{"compound": "ScAlGe", "space_group": "Cmcm", "method": "r2SCAN", "volume of the unit cell (12 atoms) [Å³]": 214.4, "volume per atom [Å³]": 17.87}
{"compound": "Cs4Ta3NbO12", "space_group": "Im-3m", "method": "SevenNet-0 (machine-learned potential)", "volume of the unit cell (40 atoms) [Å³]": 571.1, "volume per atom [Å³]": 14.28}
{"compound": "Ca2Pd3Zn", "space_group": "R-3m", "method": "MACE-MPA-0 (machine-learned potential)", "volume of the unit cell (hexagonal axes) [Å³]": 347.2, "number of atoms in the cell": 18}
{"compound": "K2NiF4-type Ca2GeO4", "method": "r2SCAN", "volume of the unit cell (14 atoms) [Å³]": 164.0}
{"compound": "Al2NTe", "space_group": "R-3m", "method": "PBE", "volume of the unit cell (hexagonal axes, 12 atoms) [Å³]": 191.2, "volume per atom [Å³]": 15.93}
{"compound": "ThV2O6", "space_group": "C2/m", "method": "r2SCAN", "volume of the unit cell [Å³]": 220.0, "number of formula units Z": 2}
{"compound": "SiS", "space_group": "C2/m, no. 12", "method": "LDA", "volume of the unit cell [Å³]": 176.2, "number of atoms in the cell": 8}
{"compound": "Cr2V12SiGe", "space_group": "Fm-3, no. 202", "method": "vdW-DF2", "volume of the unit cell [Å³]": 880.1, "number of atoms in the cell": 64}